First-principles data

Within the Bethe-Salpeter equation (on r2SCAN's bands), BaAgSeF in P4/nmm is found to have a height of the first bright exciton above the lowest singlet of 0.000 meV and a separation of the lowest singlet from the first that isn't dark of 0.000 meV.
Within the Bethe-Salpeter equation (on r2SCAN's bands), LuAuO2 in R-3m (gap: G0W0) is found to have a height of the first bright exciton above the lowest singlet of 0.000 meV.